Compound & Symmetry & Case & Theory & Remark & Result \\
\hline
C₆H₁₂Li₂O₁₂S₂ & P-1, #2 & hole-type charge carriers & r²SCAN + spin-orbit coupling & The holes are so heavy that they may hop rather than move in bands, which the calculation assumes & highest power factor over relaxation time (300 K) 5.3 ×10¹⁰ W/(m K² s); highest power factor over relaxation time (600 K) 3.4 ×10¹⁰ W/(m K² s); highest power factor over relaxation time (900 K) 2.4 ×10¹⁰ W/(m K² s) \\
MgNi2RuC & P4/mmm & - & r²SCAN & - & bulk modulus 206 GPa \\
Hf₆PdGe₂ & P-62m, #189 & - & r²SCAN & - & reflectance (450 nm) 49 %; reflectance (550 nm) 52 %; reflectance (633 nm) 58 %; reflectance (650 nm) 58 % \\
CHN5O3 & Cc & - & r²SCAN+rVV10 & - & mean on site force constant (C) 827 N/m; mean on site force constant (H) 192 N/m; mean on site force constant (N) 719 N/m; mean on site force constant (O) 442 N/m \\